Computed values

DFT-r2SCAN gives Zr2FePtSb2 (I-42d) (at 600 K) a frequency below which heat is carried (50%) of 63 cm-1 and a frequency below which heat is carried (90%) of 159 cm-1.
DFT-r2SCAN predicts that magnesium hexafluorotitanate (R3̄) (for T = 300 K) has a frequency below which heat is carried (50%) of 97 cm-1 and a frequency below which heat is carried (90%) of 323 cm-1.
DFT-r2SCAN predicts that orthorhombic zinc monoarsenide (for T = 300 K) has a frequency below which heat is carried (50%) of 37 cm-1 and a frequency below which heat is carried (90%) of 78 cm-1.
r²SCAN+rVV10 gives PdTa₂Se₂S₄ (C2/m) (for T = 300 K) a frequency below which heat is carried (50%) of 47 cm-1 and a frequency below which heat is carried (90%) of 124 cm-1.
DFT-r2SCAN gives SrY2O4 (Pnma) (at 600 K) a frequency below which heat is carried (50%) of 70 cm-1 and a frequency below which heat is carried (90%) of 217 cm-1.
r²SCAN+U predicts that InAlVF6 (P312) (at 300 K) has a frequency below which heat is carried (50%) of 105 cm-1 and a frequency below which heat is carried (90%) of 296 cm-1.
DFT-r2SCAN gives Cr₄GaMnS₈ (F4̄3m) (for T = 300 K) a frequency below which heat is carried (50%) of 60 cm-1 and a frequency below which heat is carried (90%) of 150 cm-1.
r²SCAN+rVV10 predicts that HfZrS6 (Pm) (at 600 K) has a frequency below which heat is carried (50%) of 55 cm-1 and a frequency below which heat is carried (90%) of 145 cm-1.
DFT-r2SCAN gives PtLaO₃ (Pbcm) (for T = 600 K) a frequency below which heat is carried (50%) of 52 cm-1 and a frequency below which heat is carried (90%) of 224 cm-1.
DFT-r2SCAN gives InSi23 (Pm-3n) (at 600 K) a frequency below which heat is carried (50%) of 84 cm-1 and a frequency below which heat is carried (90%) of 234 cm-1.
DFT-r2SCAN predicts that BiLa₃O₇ (Cmcm) (for T = 300 K) has a frequency below which heat is carried (50%) of 48 cm-1 and a frequency below which heat is carried (90%) of 157 cm-1.
DFT-r2SCAN predicts that Hg₂GeSiP₄ (I4̄) (for T = 300 K) has a frequency below which heat is carried (50%) of 29 cm-1 and a frequency below which heat is carried (90%) of 132 cm-1.
DFT-r2SCAN gives SnCr₄S₈ (F4̄3m) (for T = 300 K) a frequency below which heat is carried (50%) of 55 cm-1 and a frequency below which heat is carried (90%) of 108 cm-1.
r²SCAN+U predicts that NiLaTeO₆ (C2) (for T = 600 K) has a frequency below which heat is carried (50%) of 64 cm-1 and a frequency below which heat is carried (90%) of 237 cm-1.